First-principles data

We ran HSE on CaRhGeSi₂ [I4mm] and found that its volume of the conventional unit cell (10 atoms) is 176.9 Å³. When LuAsO3 [R3m] is calculated with r²SCAN, the volume of the unit cell (hexagonal axes) is 246.9 Å³ and the number of atoms in the cell is 15. When Pt₆GaSn [Fm3̄m] is calculated with GGA-PBEsol, the volume of the conventional unit cell is 493.0 Å³ and the number of atoms in the cell is 32. We ran GGA-PBEsol on scheelite-type CaMoO4 [I41/a] and found that its volume of the conventional unit cell (24 atoms) is 306.9 Å³ and its volume per atom is 12.79 Å³.